{"compound": "Ge2Si", "space_group": "C2/m, #12", "method": "PET-OMAD-S (machine-learned potential)", "cell volume V (24 atoms) [Å³]": 521.3, "volume per atom [Å³]": 21.72}
{"compound": "Al3As2In3P4", "space_group": "P3m1, #156", "method": "MS0", "unit cell volume (Z = 1) [Å³]": 287.7}